Calculated properties

| Crystal | Symmetry | Theory | Result |
|---|---|---|---|
| Sr4SnP | P4/mmm | DFT-r2SCAN | unit cell volume (6 atoms) 222.3 Å³ |
| Cd4Zn2S5Te | No. 156 | revPBE | cell volume 312.2 Å³; number of formula units Z 1 |